Simulation summary

Calculations on the Y-Mg-Au compound Y₂MgAu₂ (space group #127) with r2SCAN yield a mean Bader basin volume V_Bader of Y of 16.4 Å³, a mean Bader basin volume V_Bader of Mg of 13.1 Å³ and a mean Bader basin volume V_Bader of Au of 36.2 Å³.
With r2SCAN+rVV10, we obtain for potassium copper neptunium telluride (K₂Cu₂NpTe₄) (space group #12) a mean Bader basin volume V_Bader of K of 22.1 Å³, a mean Bader basin volume V_Bader of Cu of 15.9 Å³, a mean Bader basin volume V_Bader of Np of 21.8 Å³ and a mean Bader basin volume V_Bader of Te of 42.2 Å³.
Calculations on PuIBrCl (space group #44) with r2SCAN+rVV10 yield a mean Bader basin volume V_Bader of Pu of 21.5 Å³, a mean Bader basin volume V_Bader of I of 49.9 Å³, a mean Bader basin volume V_Bader of Br of 39.7 Å³ and a mean Bader basin volume V_Bader of Cl of 34.7 Å³.
With r2SCAN, we obtain for lanthanum cobalt germanide (La₃Co₂Ge₇) (space group #65) a mean Bader basin volume V_Bader of La of 21.2 Å³, a mean Bader basin volume V_Bader of Co of 14.3 Å³ and a mean Bader basin volume V_Bader of Ge of 21.2 Å³.